At the optB86b-vdW level, AlBN2 [P-3m1, #164] shows a unit cell volume of 85.94 Å³ and a number of atoms in the cell of 8.

According to HSE06, Cd3SSe2 [I-4m2, #119] has a cell volume (Z = 2) of 333.3 Å³.

According to PBEsol, ScGa2InO6 [Cm, #8] has a cell volume V (20 atoms) of 241.6 Å³.

According to PBEsol, Al2Ga4N3P3 [Cm, #8] has a unit cell volume (Z = 2) of 364.5 Å³.

At the PET-OMat-S (machine-learned potential) level, Al5ScB2N8 [P3m1, #156] shows a unit cell volume of 159.9 Å³ and a number of formula units Z of 1.

According to r2SCAN, MgRaPH [P3m1, #156] has a unit cell volume of 91.64 Å³ and a number of atoms in the cell of 4.

At the HSEsol level, Sc4HfZrCo6 [I4/mmm] shows a cell volume of 379.0 Å³ and a number of formula units Z of 2.

According to r2SCAN, Sn2ZnTe3 [P-3m1] has a unit cell volume (6 atoms) of 175.0 Å³.

At the r2SCAN+rVV10 level, Tl2SeSO5 [P1, #1] shows a unit cell volume of 163.4 Å³ and a number of atoms in the cell of 9.

At the PBEsol level, Ga7Mo [Fm-3m, #225] shows a unit cell volume (Z = 4) of 513.0 Å³.

At the HSE06 level, Cd5MgSe6 [P-62m, #189] shows a volume of the conventional unit cell of 326.8 Å³ and a number of formula units Z of 1.

According to PBEsol, BaYSi4 [P6/mmm] has a unit cell volume of 255.8 Å³ and a number of formula units Z of 2.

At the PBE level, Al2Ga4P3As3 [P1] shows a volume of the unit cell (12 atoms) of 268.7 Å³.

According to r2SCAN, CuNaRbF6 [Ima2, #46] has a unit cell volume (Z = 4) of 532.8 Å³.

According to r2SCAN+U, Fe2VO5 [P4122] has a unit cell volume (32 atoms) of 395.5 Å³.

At the r2SCAN+U level, RuAcO3 [Pnma, #62] shows a cell volume V (Z = 4) of 265.6 Å³.